{"compound": "ordered GaSb₀.₅P₀.₅", "space_group": "No. 122", "system": "H interstitial, in the growth that favours it most", "method": "r2SCAN with HSE06 band edges", "defect formation energy of the +1 charge state for EF at the valence band edge [eV]": 1.31, "defect formation energy of the 0 charge state for EF at the valence band edge [eV]": 2.42, "defect formation energy of the -1 charge state for EF at the valence band edge [eV]": 2.77}
{"compound": "Sb2S3", "space_group": "P-1", "system": "P on S's site, site 2i at 0.28 0.43 0.61, in the growth that favours it most", "method": "r2SCAN+rVV10 with HSE06 band edges", "defect formation energy of the +1 charge state for EF at the valence band edge [eV]": 0.28, "defect formation energy of the 0 charge state for EF at the valence band edge [eV]": 1.49, "defect formation energy of the -1 charge state for EF at the valence band edge [eV]": 2.46}
{"compound": "SrAgP", "space_group": "P63/mmc", "system": "La on Sr's site, in the growth that favours it most", "method": "r2SCAN with HSE06 band edges", "defect formation energy of the +1 charge state for EF at the valence band edge [eV]": 0.55}
{"compound": "Bi2Mg4O9", "space_group": "P-3c1", "system": "Li on Mg's site, site 4d at 1/3 2/3 0.31, in equilibrium with the phases into which the crystal would decompose", "method": "r2SCAN with HSE06 band edges", "defect formation energy of the +2 charge state for EF at the valence band edge [eV]": 0.43, "defect formation energy of the 0 charge state for EF at the valence band edge [eV]": 1.70, "defect formation energy of the -1 charge state for EF at the valence band edge [eV]": 2.79}
{"compound": "WO₂Cl₂", "space_group": "No. 26", "system": "O-site F, site 2a at 0 0.49 0.48, in equilibrium with the phases into which the crystal would decompose", "method": "r2SCAN+rVV10 with HSE06 band edges", "remark": "further charges may be stable; Its formation energy is below zero at every Fermi level, so either the crystal takes up this defect in bulk, or a competing phase that would limit it isn't listed", "defect formation energy of the +1 charge state for EF at the valence band edge [eV]": -2.38, "defect formation energy of the -2 charge state for EF at the valence band edge [eV]": 6.59}
{"compound": "Ti₂RbBr₉", "space_group": "No. 13", "system": "Rb-site Ba, in equilibrium with the phases into which the crystal would decompose", "method": "r2SCAN+rVV10 with HSE06 band edges", "defect formation energy of the +1 charge state for EF at the valence band edge [eV]": -1.39, "defect formation energy of the 0 charge state for EF at the valence band edge [eV]": 0.50}
{"compound": "zinc-blende CdSe", "space_group": "No. 216", "system": "Cd-site Sm, in the growth that favours it most", "method": "r2SCAN+rVV10 with HSE06 band edges", "remark": "further charges may be stable", "defect formation energy of the +1 charge state for EF at the valence band edge [eV]": -0.23, "defect formation energy of the 0 charge state for EF at the valence band edge [eV]": 1.27}
{"compound": "GaMgAgF₆", "space_group": "No. 163", "system": "Ag-site Sr, in the growth that favours it most", "method": "r2SCAN with HSE06 band edges", "remark": "further charges may be stable", "defect formation energy of the +1 charge state for EF at the valence band edge [eV]": -1.33, "defect formation energy of the -1 charge state for EF at the valence band edge [eV]": 6.75}
{"compound": "HgCu₂GeSe₂S₂", "space_group": "No. 5", "system": "Hg-site Li, in the growth that favours it most", "method": "r2SCAN with HSE06 band edges", "defect formation energy of the 0 charge state for EF at the valence band edge [eV]": 0.53, "defect formation energy of the -1 charge state for EF at the valence band edge [eV]": 0.55}
{"compound": "Rb3Ac2BiS6", "space_group": "C2/m", "system": "Rb vacancy, site 2a at 0 0 0, in the growth that favours it most", "method": "r2SCAN+rVV10 with HSE06 band edges", "defect formation energy of the +3 charge state for EF at the valence band edge [eV]": -0.07, "defect formation energy of the -1 charge state for EF at the valence band edge [eV]": 2.25}
{"compound": "ordered ZnTe₀.₅Se₀.₅", "space_group": "No. 115", "system": "interstitial Se, in the growth that favours it most", "method": "r2SCAN+rVV10 with HSE06 band edges", "remark": "further charges may be stable", "defect formation energy of the 0 charge state for EF at the valence band edge [eV]": 2.15, "defect formation energy of the -1 charge state for EF at the valence band edge [eV]": 4.46, "defect formation energy of the -2 charge state for EF at the valence band edge [eV]": 6.41}
{"compound": "La2O2(SO4)", "space_group": "C2/c", "system": "Ca on La's site, in the growth that favours it most", "method": "r2SCAN with HSE06 band edges", "remark": "further charges may be stable", "defect formation energy of the -1 charge state for EF at the valence band edge [eV]": 2.92}
{"compound": "Bi₂NdO₄Br", "space_group": "No. 123", "system": "Nd-site Zr, in the growth that favours it most", "method": "r2SCAN with HSE06 band edges", "remark": "further charges may be stable", "defect formation energy of the +1 charge state for EF at the valence band edge [eV]": -1.67, "defect formation energy of the 0 charge state for EF at the valence band edge [eV]": 0.47}
{"compound": "ordered Mg₀.₇₅Zn₀.₂₅O", "space_group": "No. 215", "system": "Mg vacancy defect, in the growth that favours it most", "method": "r2SCAN with HSE06 band edges", "defect formation energy of the +4 charge state for EF at the valence band edge [eV]": 4.53, "defect formation energy of the -1 charge state for EF at the valence band edge [eV]": 5.82, "defect formation energy of the -2 charge state for EF at the valence band edge [eV]": 8.91}
{"compound": "AlMnSi", "space_group": "No. 107", "system": "Si-site Sb, in the growth that favours it most", "method": "r2SCAN with HSE06 band edges", "remark": "further charges may be stable", "defect formation energy of the +1 charge state for EF at the valence band edge [eV]": 1.46, "defect formation energy of the 0 charge state for EF at the valence band edge [eV]": 2.94, "defect formation energy of the -1 charge state for EF at the valence band edge [eV]": 5.74}
{"compound": "Ba₂Si₃O₈", "space_group": "No. 4", "system": "Si-site P, site 2a at 0.15 0.02 0.39, in the growth that favours it most", "method": "r2SCAN with HSE06 band edges", "defect formation energy of the +1 charge state for EF at the valence band edge [eV]": -2.98, "defect formation energy of the -1 charge state for EF at the valence band edge [eV]": 7.13}
{"compound": "ordered Hg₀.₂₅Cd₀.₇₅Cl₂", "space_group": "No. 166", "system": "Hg-site Li, in equilibrium with the phases into which the crystal would decompose", "method": "r2SCAN+rVV10 with HSE06 band edges", "remark": "further charges may be stable", "defect formation energy of the +1 charge state for EF at the valence band edge [eV]": 1.85, "defect formation energy of the 0 charge state for EF at the valence band edge [eV]": 1.30, "defect formation energy of the -1 charge state for EF at the valence band edge [eV]": 2.50}
{"compound": "CaKF₃", "space_group": "No. 62", "system": "Ca-site Y, in the growth that favours it most", "method": "r2SCAN with HSE06 band edges", "remark": "further charges may be stable", "defect formation energy of the +1 charge state for EF at the valence band edge [eV]": -6.92, "defect formation energy of the -1 charge state for EF at the valence band edge [eV]": 9.94}
{"compound": "GeSeS", "space_group": "No. 14", "system": "S-site N, in the growth that favours it most", "method": "r2SCAN+rVV10 with HSE06 band edges", "defect formation energy of the +1 charge state for EF at the valence band edge [eV]": 2.57, "defect formation energy of the 0 charge state for EF at the valence band edge [eV]": 2.98, "defect formation energy of the -1 charge state for EF at the valence band edge [eV]": 3.87}
{"compound": "tetragonal HfSrO₃", "space_group": "No. 140", "system": "Hf vacancy defect, in the growth that favours it most", "method": "r2SCAN with HSE06 band edges", "remark": "The perfect crystal gains by a distortion that a defect or a carrier set off in another calculation, so it is probably unstable at 0 K, and these numbers are for the undistorted form", "defect formation energy of the +2 charge state for EF at the valence band edge [eV]": 4.21, "defect formation energy of the +1 charge state for EF at the valence band edge [eV]": 5.39, "defect formation energy of the 0 charge state for EF at the valence band edge [eV]": 6.58, "defect formation energy of the -1 charge state for EF at the valence band edge [eV]": 8.45, "defect formation energy of the -2 charge state for EF at the valence band edge [eV]": 10.47, "defect formation energy of the -4 charge state for EF at the valence band edge [eV]": 13.09}
{"compound": "SnZn₂O₄", "space_group": "No. 65", "system": "Sn-site Ni, in the growth that favours it most", "method": "r2SCAN with HSE06 band edges", "remark": "further charges may be stable", "defect formation energy of the 0 charge state for EF at the valence band edge [eV]": 1.91, "defect formation energy of the -1 charge state for EF at the valence band edge [eV]": 3.22, "defect formation energy of the -2 charge state for EF at the valence band edge [eV]": 5.49}
{"compound": "β-Ga₂Se₃", "system": "Ga-site Fe, site 4a at 0.03 0.25 0.5, in the growth that favours it most", "method": "r2SCAN with HSE06 band edges", "defect formation energy of the +1 charge state for EF at the valence band edge [eV]": 0.71, "defect formation energy of the 0 charge state for EF at the valence band edge [eV]": 0.39, "defect formation energy of the -1 charge state for EF at the valence band edge [eV]": 1.46, "defect formation energy of the -2 charge state for EF at the valence band edge [eV]": 3.86}
{"compound": "MoPr₂B₂O₉", "space_group": "No. 2", "system": "O-site F, site 2i at 0.36 0.06 0.38, in the growth that favours it most", "method": "r2SCAN with HSE06 band edges", "remark": "further charges may be stable", "defect formation energy of the +1 charge state for EF at the valence band edge [eV]": -1.83, "defect formation energy of the 0 charge state for EF at the valence band edge [eV]": 1.50}
{"compound": "Cs₃AsS₄", "space_group": "No. 62", "system": "Cs vacancy defect, site 4c at 0.16 0.25 0.09, in the growth that favours it most", "method": "r2SCAN+rVV10 with HSE06 band edges", "remark": "further charges may be stable", "defect formation energy of the 0 charge state for EF at the valence band edge [eV]": 0.99, "defect formation energy of the -1 charge state for EF at the valence band edge [eV]": 2.08}
{"compound": "BaTi4O9", "space_group": "Pmmn", "system": "interstitial O, in the growth that favours it most", "method": "r2SCAN with HSE06 band edges", "remark": "further charges may be stable", "defect formation energy of the 0 charge state for EF at the valence band edge [eV]": 1.79, "defect formation energy of the -1 charge state for EF at the valence band edge [eV]": 4.29, "defect formation energy of the -2 charge state for EF at the valence band edge [eV]": 6.38}
{"compound": "SrCaSn", "space_group": "Pnma", "system": "Ce on Ca's site, in the growth that favours it most", "method": "r2SCAN with HSE06 band edges", "remark": "further charges may be stable", "defect formation energy of the +2 charge state for EF at the valence band edge [eV]": 0.21, "defect formation energy of the +1 charge state for EF at the valence band edge [eV]": -0.27}
{"compound": "SnAg₂TeS₂", "space_group": "No. 44", "system": "Te-site F, in the growth that favours it most", "method": "r2SCAN+rVV10 with HSE06 band edges", "defect formation energy of the +1 charge state for EF at the valence band edge [eV]": 0.84, "defect formation energy of the 0 charge state for EF at the valence band edge [eV]": 1.28, "defect formation energy of the -1 charge state for EF at the valence band edge [eV]": 1.83}
{"compound": "ordered In₁.₇₅Ga₀.₂₅O₃", "space_group": "No. 15", "system": "Ga vacancy defect, in the growth that favours it most", "method": "r2SCAN with HSE06 band edges", "defect formation energy of the +2 charge state for EF at the valence band edge [eV]": 4.01, "defect formation energy of the +1 charge state for EF at the valence band edge [eV]": 4.81, "defect formation energy of the 0 charge state for EF at the valence band edge [eV]": 6.38, "defect formation energy of the -3 charge state for EF at the valence band edge [eV]": 11.35}
{"compound": "Ga₂GeO₅", "space_group": "No. 63", "system": "interstitial Ge, in the growth that favours it most", "method": "r2SCAN with HSE06 band edges", "remark": "further charges may be stable", "defect formation energy of the +3 charge state for EF at the valence band edge [eV]": -5.54, "defect formation energy of the +2 charge state for EF at the valence band edge [eV]": -3.35, "defect formation energy of the +1 charge state for EF at the valence band edge [eV]": 1.13, "defect formation energy of the 0 charge state for EF at the valence band edge [eV]": 5.66}
{"compound": "ordered Mg₀.₂Cd₀.₈Te", "space_group": "No. 119", "system": "Cd-site Li, site 4e at 0 0 0.2, in the growth that favours it most", "method": "r2SCAN+rVV10 with HSE06 band edges", "defect formation energy of the +1 charge state for EF at the valence band edge [eV]": 1.32, "defect formation energy of the 0 charge state for EF at the valence band edge [eV]": 1.07, "defect formation energy of the -1 charge state for EF at the valence band edge [eV]": 1.15}
{"compound": "TiBa₂OF₆", "space_group": "No. 9", "system": "Ba vacancy defect, site 4a at 0 0.12 0, in the growth that favours it most", "method": "r2SCAN with HSE06 band edges", "remark": "further charges may be stable", "defect formation energy of the +2 charge state for EF at the valence band edge [eV]": 2.75, "defect formation energy of the +1 charge state for EF at the valence band edge [eV]": 3.50, "defect formation energy of the 0 charge state for EF at the valence band edge [eV]": 4.93, "defect formation energy of the -1 charge state for EF at the valence band edge [eV]": 6.29, "defect formation energy of the -2 charge state for EF at the valence band edge [eV]": 8.71}
{"compound": "YBaKSi₂O₇", "space_group": "No. 14", "system": "Ba-site Na, in the growth that favours it most", "method": "r2SCAN with HSE06 band edges", "remark": "further charges may be stable", "defect formation energy of the 0 charge state for EF at the valence band edge [eV]": 1.60, "defect formation energy of the -1 charge state for EF at the valence band edge [eV]": 2.84}